Simulation summary

Q: What does DFT-r2SCAN give for the Yb 4d core level of Yb3Pt3TlPb2 [Amm2] (reference: fcc ytterbium, in space group 225)?
A: The binding energy shift is 0.45 eV, the initial state part of the shift is 0.05 eV and the screening part of the shift is 0.39 eV.

Task: estimate the DFT-HSE06 result for tetragonal AgAuCu₆Zn₄ [I4/mmm] (remark: doubtful: it includes the strain energy of another functional's geometry).
Answer: formation energy -0.08 eV/atom

Q: What does DFT-r2SCAN give for YZrZn [Cmcm]?
A: The reflectance (450 nm) is 56 %, the reflectance (550 nm) is 54 %, the reflectance (633 nm) is 51 % and the reflectance (650 nm) is 51 %.

Task: estimate the DFT-r2SCAN result for SrNi2Zn [R3m].
Answer: field gradient Vzz (Sr) -9.30 ×10²¹ V/m², field gradient's asymmetry (Sr) 0.00, quadrupole coupling size (Sr) 68.6 MHz, highest NQR line (Sr) 11.4 MHz, field gradient Vzz (Zn) 9.32 ×10²¹ V/m² and field gradient's asymmetry (Zn) 0.00